DFT results

| formula | symmetry | case | method | standard deviation of the hydrogen adsorption energy over the BEEF-vdW ensemble [eV] |
|---|---|---|---|---|
| V3AsO(1 3 0) surface | Cmcm, #63 | slab: large | the study of adsorption in BEEF-vdW (on RPBE's structures) | 0.10 |